Computed values

Q: What does r2SCAN give for ZnPt(CN)4 [P42/mcm]?
A: The unit cell volume is 385.4 Å³ and the number of atoms in the cell is 20.

Task: estimate the HSE06 result for NaAu2Cl3 [No. 139] (remark: doubtful: it relaxed to a cell whose proportions differ from the given one's by over 8%).
Answer: unit cell volume (Z = 2) 352.4 Å³ and volume per atom 29.37 Å³

Q: What does MACE-MPA-0 (machine-learned potential) give for BaSrZnAl [No. 160] (remark: doubtful: it relaxed to a cell whose proportions differ from the given one's by over 8%)?
A: The unit cell volume (hexagonal axes) is 463.6 Å³ and the number of formula units Z is 3.

Q: What does r²SCAN+rVV10 give for C8H24Br3N4O4Pd [No. 5]?
A: The unit cell volume (88 atoms) is 820.2 Å³ and the volume per atom is 9.320 Å³.

Task: estimate the PBE0 result for tiemannite (HgSe).
Answer: unit cell volume 235.4 Å³ and number of atoms in the cell 8

Q: What does EAM (force field) give for Ti2MoNi [No. 123]?
A: The unit cell volume (4 atoms) is 62.00 Å³.

Q: What does PBEsol give for Sc2HfPt3 [No. 71]?
A: The unit cell volume (12 atoms) is 218.9 Å³.

Q: What does r2SCAN give for HfTi5Ga6 [No. 71]?
A: The unit cell volume is 381.5 Å³ and the number of formula units Z is 2.

Q: What does PBEsol give for In4Te5O [Cm]?
A: The unit cell volume (20 atoms) is 675.9 Å³.

Task: estimate the r2SCAN result for LiLaAl2 [No. 63].
Answer: unit cell volume 392.3 Å³ and number of formula units Z 4

Q: What does PBEsol give for Mg2HfO4 [No. 12]?
A: The unit cell volume is 179.2 Å³ and the number of atoms in the cell is 14.

Task: estimate the SevenNet-0 (machine-learned potential) result for Ru2Al9 [No. 14].
Answer: unit cell volume 360.5 Å³ and number of atoms in the cell 22

Q: What does LDA give for NaRhTe2 [No. 166]?
A: The unit cell volume (hexagonal axes, Z = 3) is 292.4 Å³.

Q: What does r2SCAN give for SrCa2CdO4 [No. 166]?
A: The unit cell volume (hexagonal axes) is 343.9 Å³ and the number of atoms in the cell is 24.

Task: estimate the r2SCAN result for Ta4GeB4C [No. 160].
Answer: unit cell volume (hexagonal axes, Z = 3) 330.6 Å³

Q: What does MACE-MPA-0 (machine-learned potential) give for AlInN2 [R-3m]?
A: The unit cell volume (hexagonal axes, 12 atoms) is 128.7 Å³.

Q: What does LDA give for Li2O [No. 225]?
A: The unit cell volume (Z = 4) is 90.72 Å³.

Q: What does HSE06 give for Cu2HgSiTeS3 [No. 8]?
A: The unit cell volume (Z = 2) is 345.0 Å³.

Task: estimate the r²SCAN-L result for Ba2PtNiO6 [No. 225].
Answer: unit cell volume (40 atoms) 524.9 Å³

Q: What does HSE06 give for Y4Bi3Sb [No. 65]?
A: The unit cell volume (Z = 2) is 494.6 Å³.

Q: What does PBEsol give for Fe15Ni17 [No. 166]?
A: The unit cell volume (hexagonal axes, Z = 3) is 1035 Å³.

Task: estimate the PBEsol+D3 result for B3 AlP.
Answer: unit cell volume 163.7 Å³, number of atoms in the cell 8 and volume per atom 20.46 Å³

Q: What does r2SCAN give for Ti4Si2CN [No. 164]?
A: The unit cell volume is 100.4 Å³ and the number of formula units Z is 1.

Q: What does PBEsol+D3 give for NaO2Cl [No. 15]?
A: The unit cell volume (16 atoms) is 223.6 Å³.